formula	space group	method	n(589 nm) at 7° from the a axis	refractive index for 589 nm light polarised parallel to the b-axis	n(589 nm) nearly ⊥ ab
CaSnGe2O6	C2/c, #15	r²SCAN shifted to the HSE06 gap	2.02	2.02	2.10